Computed values

1. La7Sn in Fm-3m: DFT (r2SCAN) Fermi-level DOS including spin-orbit effects 1.22 per eV per atom
2. Hf3RhIrCuAl3 in P-6: DFT (r2SCAN) Fermi-level DOS including spin-orbit effects 0.24 per eV per atom, cohesive energy per atom with spin-orbit coupling (SOC) 5.73 eV per atom
3. Y4PdSn8 in Pmm2: DFT (r2SCAN) Fermi-level DOS including spin-orbit effects 0.34 per eV per atom
4. La2FeIr3As4 in P-4m2: DFT (r2SCAN) Fermi-level DOS including spin-orbit effects 0.45 per eV per atom
5. Ba5Sb5As2 in C2/m: r²SCAN+rVV10 Fermi-level DOS including spin-orbit effects 0.39 per eV per atom
6. ScAu2Zn2Ga in P-3m1: DFT (r2SCAN) Fermi-level DOS including spin-orbit effects 0.33 per eV per atom
7. Cs6Au2I2Cl in C2/m: r²SCAN+rVV10 Fermi-level DOS including spin-orbit effects 0.08 per eV per atom
8. SrGaBi in Pnma: r²SCAN+rVV10 Fermi-level DOS including spin-orbit effects 0.09 per eV per atom
9. Ba8PtP2 in C2/m: DFT (r2SCAN) Fermi-level DOS including spin-orbit effects 0.50 per eV per atom
10. Cu7Ag2Au2 in P-1: DFT (r2SCAN) Fermi-level DOS including spin-orbit effects 0.28 per eV per atom
11. AgAu5 in Cmmm: DFT (r2SCAN) Fermi-level DOS including spin-orbit effects 0.27 per eV per atom
12. La8CoIrPt2 in P2/m: DFT (r2SCAN) Fermi-level DOS including spin-orbit effects 0.70 per eV per atom, cohesive energy per atom with spin-orbit coupling (SOC) 4.91 eV per atom
13. Ca8Ir2Zn in Cm: DFT (r2SCAN) Fermi-level DOS including spin-orbit effects 0.58 per eV per atom, cohesive energy per atom with spin-orbit coupling (SOC) 3.03 eV per atom
14. Na2BaAu4 in I4/mmm: DFT (r2SCAN) Fermi-level DOS including spin-orbit effects 0.21 per eV per atom
15. Zr5SbP2 in I4/mcm: DFT (r2SCAN) Fermi-level DOS including spin-orbit effects 0.45 per eV per atom
16. TiNb14Pt in Cmmm: DFT (r2SCAN) Fermi-level DOS including spin-orbit effects 1.12 per eV per atom, cohesive energy per atom with spin-orbit coupling (SOC) 6.28 eV per atom
17. NbMoTe4 in C2/m: r²SCAN+rVV10 Fermi-level DOS including spin-orbit effects 0.42 per eV per atom
18. La2Rh2Sn in C2/c: DFT (r2SCAN) Fermi-level DOS including spin-orbit effects 0.68 per eV per atom
19. CaBi2Cu2O4Se2 in I4/mmm: r²SCAN+rVV10 Fermi-level DOS including spin-orbit effects 0.45 per eV per atom
20. Y3PdPt in P-1: DFT (r2SCAN) Fermi-level DOS including spin-orbit effects 0.82 per eV per atom
21. Ti10Ni9Sb10 in P1: DFT (r2SCAN) Fermi-level DOS including spin-orbit effects 0.66 per eV per atom
22. Pt2Zn in C2/m: DFT (r2SCAN) Fermi-level DOS including spin-orbit effects 0.54 per eV per atom, cohesive energy per atom with spin-orbit coupling (SOC) 4.33 eV per atom
23. WFe2Ni2 in C2/m: DFT (r2SCAN) Fermi-level DOS including spin-orbit effects 0.56 per eV per atom, cohesive energy per atom with spin-orbit coupling (SOC) 5.10 eV per atom
24. MnAu14Sb in Amm2: DFT (r2SCAN) Fermi-level DOS including spin-orbit effects 0.31 per eV per atom